Computed values

| Crystal | Functional | Remark | Base-10 logarithm of the doping limit per cm³ |
|---|---|---|---|
| Ge–35% Si alloy with gallium doping of 10^19.4 cm⁻³, grown at 850 °C under a hydrogen partial pressure of 10^−1.5 bar and post-annealed at 650 °C | r2SCAN | in holes, at the solubility limit | 20.77 |